DFT results

Ti2CN [Pmmn], O_N center, site fraction 1/8 by r2SCAN -> a-axis lattice constant 3.026 Å, b-axis lattice constant 4.271 Å, unit cell dimension c 6.076 Å, average bond length at the dopant site (6 nearest neighbors) 2.213 Å, change in cell volume per atom 0.227 %